With r2SCANh, we obtain for LaCO in C2/m a calculated band gap of 4.2 eV.